{"formula": "monoclinic NiS6F2", "sg": "C2/m", "xc": "r2SCAN+rVV10", "average net Bader charge per Ni atom [e]": 1.28, "average net Bader charge per S atom [e]": 0.04, "average net Bader charge per F atom [e]": -0.75}
{"formula": "tetragonal Ni2AuAl3", "sg": "P4/mmm", "xc": "r2SCAN", "average net Bader charge per Ni atom [e]": -1.94, "average net Bader charge per Au atom [e]": -1.49, "average net Bader charge per Al atom [e]": 1.79}
{"formula": "monoclinic Cs3NpO4(OH)2·3H2O", "sg": "C2/c", "xc": "r2SCAN", "average net Bader charge per Cs atom [e]": 0.90, "average net Bader charge per Np atom [e]": 2.91, "average net Bader charge per O atom [e]": -1.16, "average net Bader charge per H atom [e]": 0.61}
{"formula": "rhombohedral Sr2PdAl3", "sg": "R-3m", "xc": "r2SCAN", "average net Bader charge per Sr atom [e]": 1.24, "average net Bader charge per Pd atom [e]": -1.50, "average net Bader charge per Al atom [e]": -0.33}
{"formula": "monoclinic Ag2NiSnF8", "sg": "P2/m", "xc": "r2SCAN+U", "average net Bader charge per Ag atom [e]": 0.82, "average net Bader charge per Ni atom [e]": 1.49, "average net Bader charge per Sn atom [e]": 2.82, "average net Bader charge per F atom [e]": -0.74}
{"formula": "orthorhombic Y6RhPt5", "sg": "Immm", "xc": "r2SCAN", "average net Bader charge per Y atom [e]": 1.73, "average net Bader charge per Rh atom [e]": -1.51, "average net Bader charge per Pt atom [e]": -1.78}
{"formula": "Rb6MgS4", "sg": "P63mc", "xc": "r2SCAN+rVV10", "average net Bader charge per Rb atom [e]": 0.77, "average net Bader charge per Mg atom [e]": 1.65, "average net Bader charge per S atom [e]": -1.58}
{"formula": "orthorhombic Sr4InGa3", "sg": "Pmm2", "xc": "r2SCAN", "average net Bader charge per Sr atom [e]": 1.30, "average net Bader charge per In atom [e]": -1.33, "average net Bader charge per Ga atom [e]": -1.29}